Computed values

* Sc3Au2 [P4/mbm]: r2SCAN net magnetic moment μ 0.00 μB per atom